| Formula | Symmetry | Functional | Remark | Result |
|---|---|---|---|---|
| YCaNO | #123 | PBEsol | - | unit cell volume 55.88 Å³; number of formula units Z 1 |
| ZnCo | #123 | MS-PBEl | doubtful: it relaxed to a cell whose proportions differ from the given one's by over 8% | unit cell volume 24.10 Å³; number of atoms in the cell 2 |